Calculated properties

Q: What does DFT (r2SCAN) give for orthorhombic Ca3 P4 Si1 [Pnma, no. 62]?
A: The splitting of the top two valence bands is 0.00 eV.

Task: estimate the vdW-DF-C09 result for orthorhombic ordered Mg0.5Zn0.5Te [Pmc21, no. 26] (-2.4% biaxial strain parallel to (100)).
Answer: volume per atom 31 Å^3/atom

Q: What does r2SCAN+rVV10 give for BiPt2Te3 [P-3m1]?
A: The DOS(E_F) (with SOC) is 0.34 per eV per atom.

Task: estimate the r2SCAN+rVV10 result for IrBr3 [C2/m] (at 300 K).
Answer: lattice thermal conductivity κ_L in the a direction 9.4 W/(m·K), phonon thermal conductivity along b 9.1 W/(m·K) and κ_lat (c axis) 1.9 W/(m·K)

Q: What does HSE06 + SOC give for holes in Sr2La2O5 [Cmce]?
A: The thermoelectric power (TEP) at 600 K with doping of 1e+18 per cubic centimetre is 734 uV/K, the thermoelectric power (TEP) at 600 K with doping of 1e+19 per cubic centimetre is 536 uV/K, the thermoelectric power (TEP) at 600 K with doping of 1e+20 per cubic centimetre is 340 uV/K and the thermoelectric power (TEP) at 600 K with doping of 1e+21 per cubic centimetre is 158 uV/K.

Q: What does DFT (r2SCAN) give for orthorhombic Cr1 Mn1 [Imma, no. 74]?
A: The first-neighbor distance r(Mn–Mn) is 2.63 Å and the nearest-neighbour bond length d(Cr–Mn) is 2.64 Å.

Q: What does hybrid DFT (HSE06) give for monoclinic As2 Mg1 O8 Zn2 [P21/c, no. 14]?
A: The calculated smallest direct band-gap energy E_g,dir is 5.01 eV and the calculated band gap with SOC is 4.89 eV.

Task: estimate the DFT (r2SCAN) result for Be4B6O12S [I-43m].
Answer: energy above the hull (EAH) 0.0 meV/atom, cohesive energy (E_coh) 6.51 eV/atom and volumetric mass density 2.94 g/cm^3

Q: What does r2SCAN+rVV10 give for monoclinic Au2 Bi6 Pt1 Rh1 [P21/c, no. 14]?
A: The number of 6s electrons per bismuth atom in filled states is 1.9, the band center ε_6s − E_F of occupied Bi states is -11.04 eV, the number of 6p electrons per bismuth atom in filled states is 3.1 and the band center ε_6p − E_F of occupied Bi states is -3.26 eV.

Q: What does r2SCAN+rVV10 and r2SCAN give for BiScS3 [P21/m]?
A: The frequency of the most intense IR-active phonon is 188 cm-1, the highest infrared intensity among the vibrational modes is 913 km/mol, the total IR intensity is 3781 km/mol and the frequency of the highest polar LO mode is 380 cm-1.

Task: estimate the DFT (r2SCAN) result for tetragonal Ni1 Pt3 [I4/mmm, no. 139].
Answer: lightness (L*) 89, a* value -1, CIELAB yellow-blue coordinate b* 6 and chroma (C*_ab) 6

Q: What does hybrid DFT (HSE06) give for arsenic substituting for silicon in tetragonal Cd1 P2 Si1 [I-42d, no. 122]?
A: The zero-phonon line for hole capture in charge state 0 is 1.57 eV, the reorganization energy for hole capture by the q = 0 defect is 0.24 eV, the average phonon energy ⟨ħω⟩ for hole trapping at a defect of charge 0 is 40 meV, the lower limit on the Huang–Rhys factor for hole capture by a center of charge 0 is 6.0, the crossing-point barrier for nonradiative multiphonon hole capture by the center in charge state 0 is 1.89 eV and the emission peak energy for radiative hole capture in charge state 0 is 1.33 eV.

Task: estimate the HSE06 + SOC result for AgCuS [Cmcm].
Answer: Seebeck tensor component S_aa at 600 K without doping 380 uV/K, Seebeck tensor component S_aa at 900 K without doping 96 uV/K, thermoelectric power of the undoped crystal parallel to the c axis at 600 K -775 uV/K and thermoelectric power of the undoped crystal parallel to the c axis at 900 K -614 uV/K

Q: What does r2SCAN+U shifted to the HSE06 gap give for Mn6O7F5 [Amm2]?
A: The zero-frequency electronic refractive index is 2.17, the high-frequency dielectric constant is 4.73, the index of refraction at 589 nm is 2.33, the birefringence Δn at long wavelengths is 0.323, the birefringence Δn at 589 nm is 0.279 and the lowest photon energy with direct absorption coefficient α_dir ≥ 1 μm⁻¹ is 2.48 eV.

Task: estimate the hybrid DFT (HSE06) result for tetragonal Cd1 Cl6 Cr1 Rb2 [I4/mmm, no. 139].
Answer: largest magnitude of the magnetisation integrated over one Cr-centred atomic sphere 3.44 μ_B

Q: What does DFT (r2SCAN) give for orthorhombic Mn1 Sn2 [Fddd, no. 70]?
A: The shear modulus of elasticity is 40.1 GPa, the E-modulus is 96.4 GPa, the Poisson's ratio σ is 0.20, the volumetric mass density is 7.75 g/cm^3, the modulus of hydrostatic compression is 54.2 GPa and the A^U is 0.12.